compound  symmetry  case  functional  result
rhombohedral Ir1 Ni2 Pt2  R-3m  -  r²SCAN  magnetization 0.52 T; spin polarization at the Fermi level -63 %
Pb on diamond(001)  -  -  r²SCAN  areal energy density of the interface 4.47 J/m^2
tetragonal Hf1 Ni2 Sb2 Zn1  I-42d  -  r²SCAN  Im ε<sub>inter</sub> at ħω = 3 eV 16; Im ε<sub>inter</sub> at ħω = 5 eV 11
Fm-3m Fe3Si(111) on Fm-3m CaF2(111)  -  -  r2SCAN+rVV10  smallest cross-interface atomic separation 2.03 Å; interfacial dipole shift 1.32 eV
triclinic Ag2 Cl8 K1 Mo1  P-1  -  HSE  computed single-spin-channel band gap 2.53 eV
monoclinic Au8 Ga3 Sn2 (100) surface  C2/m  d<sub>slab</sub> = 20.0 Å  GGA-PBEsol  surface energy γ 0.79 J/m^2
monoclinic Ac2 Bi1 K3 Se6  C2/m  -  r2SCAN+rVV10  m<sub>e</sub>* 1.10 m0
Zr4IrPt  P4/mcc  -  r²SCAN  width of the hyperbolic frequency range 0.00 eV; interband ε<sub>2</sub> averaged over 800–2500 nm 54